First-principles data

HSE06 + spin-orbit coupling run on Si(PO4)(OH) [#15], p-type transport finished: thermopower at 300 K for a doping level of 1e+18 cm⁻³ = 660 μV/K, thermopower at 300 K for a doping level of 1e+19 cm⁻³ = 462 μV/K, thermopower at 300 K for a doping level of 1e+20 cm⁻³ = 268 μV/K, thermopower at 300 K for a doping level of 1e+21 cm⁻³ = 108 μV/K
r2SCAN + spin-orbit coupling run on La3BiO7 [Cmcm], holes finished: thermopower at 300 K for a doping level of 1e+18 cm⁻³ = 637 μV/K, thermopower at 300 K for a doping level of 1e+19 cm⁻³ = 439 μV/K, thermopower at 300 K for a doping level of 1e+20 cm⁻³ = 246 μV/K, thermopower at 300 K for a doping level of 1e+21 cm⁻³ = 92 μV/K
HSE06 + spin-orbit coupling run on Sr2Sb2O2S3 [#12], p-type transport finished: thermopower at 300 K for a doping level of 1e+18 cm⁻³ = 461 μV/K, thermopower at 300 K for a doping level of 1e+19 cm⁻³ = 266 μV/K, thermopower at 300 K for a doping level of 1e+20 cm⁻³ = 101 μV/K, thermopower at 300 K for a doping level of 1e+21 cm⁻³ = 41 μV/K
r2SCAN + spin-orbit coupling run on SrYAuSe3 [#11], p-type transport (remark: The undoped crystal's own electrons and holes change the coefficient by 10 μV/K or more up to 10¹⁹ per cm³ at 600 K and up to 10¹⁹ at 900 K, and the second set's often at heavier doping and lower temperature too. Those values, of which some even have their sign reversed, hang on the gap, and on giving electrons and holes the same relaxation time. r2SCAN usually makes a gap too narrow. HSE06 gives these bands a gap of 0.91 eV) finished: thermopower at 300 K for a doping level of 1e+18 cm⁻³ = 512 μV/K, thermopower at 300 K for a doping level of 1e+19 cm⁻³ = 316 μV/K, thermopower at 300 K for a doping level of 1e+20 cm⁻³ = 138 μV/K, thermopower at 300 K for a doping level of 1e+21 cm⁻³ = 17 μV/K
HSE06 + spin-orbit coupling run on silver pyrosulfate (Ag2S2O7) [#2], n-type conduction finished: thermopower at 300 K for a doping level of 1e+18 cm⁻³ = -406 μV/K, thermopower at 300 K for a doping level of 1e+19 cm⁻³ = -215 μV/K, thermopower at 300 K for a doping level of 1e+20 cm⁻³ = -70 μV/K
r2SCAN + spin-orbit coupling run on La2Al4O9 [Pbam], holes (remark: The holes are so heavy that they may hop rather than move in bands, which the calculation assumes) finished: thermopower at 300 K for a doping level of 1e+18 cm⁻³ = 765 μV/K, thermopower at 300 K for a doping level of 1e+19 cm⁻³ = 567 μV/K, thermopower at 300 K for a doping level of 1e+20 cm⁻³ = 369 μV/K, thermopower at 300 K for a doping level of 1e+21 cm⁻³ = 174 μV/K
r2SCAN + spin-orbit coupling run on Cu2ZnSnTeSe3 [#8], p-type transport (remark: The undoped crystal's own electrons and holes change the coefficient by 10 μV/K or more up to 10¹⁹ per cm³ at 300 K, up to 10²⁰ at 600 K and up to 10²⁰ at 900 K, and the second set's often at heavier doping and lower temperature too. Those values, of which some even have their sign reversed, hang on the overlap, and on giving electrons and holes the same relaxation time. r2SCAN can close a real gap. HSE06 gives these bands a gap of 0.48 eV) finished: thermopower at 300 K for a doping level of 1e+18 cm⁻³ = -21 μV/K, thermopower at 300 K for a doping level of 1e+19 cm⁻³ = 76 μV/K, thermopower at 300 K for a doping level of 1e+20 cm⁻³ = 107 μV/K, thermopower at 300 K for a doping level of 1e+21 cm⁻³ = 55 μV/K
HSE06 + spin-orbit coupling run on Ag2Ga2Te3Se [C2], holes finished: thermopower at 300 K for a doping level of 1e+18 cm⁻³ = 376 μV/K, thermopower at 300 K for a doping level of 1e+19 cm⁻³ = 201 μV/K, thermopower at 300 K for a doping level of 1e+20 cm⁻³ = 97 μV/K, thermopower at 300 K for a doping level of 1e+21 cm⁻³ = 36 μV/K